Simulation summary

[SevenNet-0 (machine-learned potential)] Ba3TaTi2O9 [P4/mmm]: unit cell volume (Z = 1) = 204.0 Å³